{"compound": "monoclinic HfO2", "space_group": "P21/c", "system": "C on O's site next to Zr on Hf's site", "method": "PBE0", "(4+/3+) level relative to the valence band maximum [eV]": 2.99, "(3+/+) level relative to the valence band maximum [eV]": 3.22, "(+/2-) level relative to the valence band maximum [eV]": 3.36}
{"compound": "PKU-5 (Al4B6O15)", "system": "interstitial Al", "method": "r²SCAN with HSE06 band edges", "remark": "further charges may be stable", "(3+/+) level relative to the valence band maximum [eV]": 3.37, "(3+/+) level's depth below the conduction band minimum [eV]": 4.39, "(+/-) level relative to the valence band maximum [eV]": 4.94, "(+/-) level's depth below the conduction band minimum [eV]": 2.83, "(-/2-) level relative to the valence band maximum [eV]": 6.93, "(-/2-) level's depth below the conduction band minimum [eV]": 0.83}
{"compound": "gallium nitride (GaN)", "system": "point defect As_N", "method": "DFT (r2SCAN)", "(+/0) level relative to the valence band maximum [eV]": 0.06, "experiment": "GaN (P63mc): defect level above the valence band = 0.6 eV (for As, donor-like state, approximate value)"}
{"compound": "β-silicon nitride", "system": "Ge_Si–Ti_Si complex", "method": "DFT (r2SCAN)", "remark": "Ge_Si–Ti_Si(-3) has rearranged away from the named sites; some electrons of Ge_Si–Ti_Si(-3) may be the host's own", "(-/3-) level relative to the valence band maximum [eV]": 4.31}
{"compound": "Ag2InGaTe4", "space_group": "I-4", "system": "In on Ag's site, site 2a at 0 0 0", "method": "r²SCAN+rVV10 with HSE06 band edges", "(2+/0) level relative to the valence band maximum [eV]": 0.81, "(2+/0) level's depth below the conduction band minimum [eV]": 0.32}
{"compound": "magnesium scandium sulfide (MgSc2S4)", "space_group": "Fd-3m, no. 227", "system": "point defect F_S", "method": "r²SCAN with HSE06 band edges", "(+/0) level relative to the valence band maximum [eV]": 2.59, "donor ionization energy (+/0) [eV]": 0.04}
{"compound": "vanadium(V) oxide (V2O5)", "space_group": "Cc, no. 9", "system": "point defect N_O, at (0.33, 0.5, 0.32), Wyckoff 4a", "method": "hybrid DFT (HSE06)", "remark": "further charges may be stable", "(3+/2+) level relative to the valence band maximum [eV]": 1.04, "(3+/2+) level's depth below the conduction band minimum [eV]": 1.93, "(2+/+) level relative to the valence band maximum [eV]": 1.90, "(2+/+) level's depth below the conduction band minimum [eV]": 1.08, "(+/-) level relative to the valence band maximum [eV]": 2.11, "(+/-) level's depth below the conduction band minimum [eV]": 0.87}
{"compound": "Si36.36O45.45N18.18 glass", "system": "holes trapped by the film itself, averaged over sites", "method": "DFT (r2SCAN)", "remark": "the same calculation in HSE06 failed its lab check in oxides; a learned potential made the glass", "(+/0) level relative to the valence band maximum [eV]": -0.27}
{"compound": "Al50N50 glass", "system": "point defect Ti_Al, averaged over sites", "method": "DFT (r2SCAN)", "remark": "the same calculation in HSE06 failed its lab check in oxides; a learned potential made the glass", "(+/0) level relative to the valence band maximum [eV]": 2.15, "acceptor ionization energy (0/-) [eV]": 2.57}
{"compound": "NASICON NaSn2(PO4)3", "space_group": "R-3c, no. 167", "system": "point defect Sn_Na", "method": "hybrid DFT (HSE06)", "remark": "further charges may be stable", "(3+/2+) level relative to the valence band maximum [eV]": 0.47, "(3+/2+) level's depth below the conduction band minimum [eV]": 4.89, "(2+/+) level relative to the valence band maximum [eV]": 0.53, "(2+/+) level's depth below the conduction band minimum [eV]": 4.83}
{"compound": "C54 RuAl2", "system": "point defect V_Al", "method": "r²SCAN with HSE06 band edges", "acceptor ionization energy (0/-) [eV]": 0.00, "(0/-) level's depth below the conduction band minimum [eV]": 0.59, "(-/2-) level relative to the valence band maximum [eV]": 0.01, "(-/2-) level's depth below the conduction band minimum [eV]": 0.58, "(2-/3-) level relative to the valence band maximum [eV]": 0.02, "(2-/3-) level's depth below the conduction band minimum [eV]": 0.57}
{"compound": "ruthenium ditelluride (RuTe2)", "space_group": "Pa-3, no. 205", "system": "point defect H_i", "method": "r²SCAN with HSE06 band edges", "(+/0) level relative to the valence band maximum [eV]": 0.73, "donor ionization energy (+/0) [eV]": 0.01}
{"compound": "cristobalite-type germania", "space_group": "P4_12_12, no. 92", "system": "point defect Sb_Ge", "method": "hybrid DFT (HSE06)", "(+/0) level relative to the valence band maximum [eV]": 3.75, "donor ionization energy (+/0) [eV]": 1.70, "acceptor ionization energy (0/-) [eV]": 3.79, "(0/-) level's depth below the conduction band minimum [eV]": 1.65}
{"compound": "CsTmZnTe3", "space_group": "Cmcm, no. 63", "system": "point defect Zn_Tm", "method": "r²SCAN+rVV10 with HSE06 band edges", "remark": "further charges may be stable; 4f levels left out", "acceptor ionization energy (0/-) [eV]": 0.46, "(0/-) level's depth below the conduction band minimum [eV]": 1.63}
{"compound": "MgSnSb2", "space_group": "I-42d, no. 122", "system": "point defect V_Sb", "method": "r²SCAN+rVV10 with HSE06 band edges", "(+/0) level relative to the valence band maximum [eV]": 0.13, "donor ionization energy (+/0) [eV]": 0.90, "acceptor ionization energy (0/-) [eV]": 0.35, "(0/-) level's depth below the conduction band minimum [eV]": 0.67}
{"compound": "niobium dioxide (NbO2)", "space_group": "P2_1/c, no. 14", "system": "point defect F_O, Wyckoff position 4e at (0.4, 0.2, 0.61)", "method": "r²SCAN with HSE06 band edges", "remark": "further charges may be stable", "(+/0) level relative to the valence band maximum [eV]": 1.17, "donor ionization energy (+/0) [eV]": 0.01}
{"compound": "tritin octafluoride (Sn3F8)", "space_group": "P2_1/c, no. 14", "system": "point defect V_F, Wyckoff position 4e at (0.27, 0.69, 0.46)", "method": "DD-RSH-CAM", "(+/-) level relative to the valence band maximum [eV]": 3.07, "(+/-) level's depth below the conduction band minimum [eV]": 3.10}
{"compound": "WMoS4", "space_group": "Cmm2, no. 35", "system": "point defect Re_W", "method": "r²SCAN+rVV10 with HSE06 band edges", "remark": "further charges may be stable", "(+/-) level relative to the valence band maximum [eV]": 1.22, "(+/-) level's depth below the conduction band minimum [eV]": 0.31}
{"compound": "Ba3W2O9", "space_group": "R-3c, no. 167", "system": "point defect C_O, Wyck. 36f, x/a = -0.0, y/b = 0.16, z/c = 0.09", "method": "DD-RSH-CAM", "remark": "further charges may be stable", "(+/2-) level relative to the valence band maximum [eV]": 4.25, "(+/2-) level's depth below the conduction band minimum [eV]": 2.21}
{"compound": "TiSn2O4", "space_group": "P4_2/mbc, no. 135", "system": "point defect Cl_O, Wyckoff site 8h, x = 0.1, y = 0.62, z = 0", "method": "hybrid DFT (HSE06)", "(+/0) level relative to the valence band maximum [eV]": 1.41, "donor ionization energy (+/0) [eV]": 0.54}
{"compound": "Mg2CdS3", "space_group": "Fdd2, no. 43", "system": "point defect Sm_Cd", "method": "hybrid DFT (HSE06)", "remark": "further charges may be stable; 4f levels left out", "(+/0) level relative to the valence band maximum [eV]": 3.50, "donor ionization energy (+/0) [eV]": 0.07}
{"compound": "RbMgAsI6", "space_group": "P312, no. 149", "system": "point defect Mg_As", "method": "r²SCAN+rVV10 with HSE06 band edges", "remark": "further charges may be stable", "acceptor ionization energy (0/-) [eV]": 1.25, "(0/-) level's depth below the conduction band minimum [eV]": 1.97}
{"compound": "Bi3Ga5O12", "space_group": "Ia-3d, no. 230", "system": "point defect H_i", "method": "hybrid DFT (HSE06)", "(+/-) level relative to the valence band maximum [eV]": 3.30, "(+/-) level's depth below the conduction band minimum [eV]": 1.11}
{"compound": "Na2PtH6", "space_group": "Fm-3m, no. 225", "system": "point defect Nd_Na", "method": "r²SCAN with HSE06 band edges", "remark": "4f levels left out", "(2+/+) level relative to the valence band maximum [eV]": 3.38, "(2+/+) level's depth below the conduction band minimum [eV]": 1.23, "(+/0) level relative to the valence band maximum [eV]": 4.11, "donor ionization energy (+/0) [eV]": 0.49}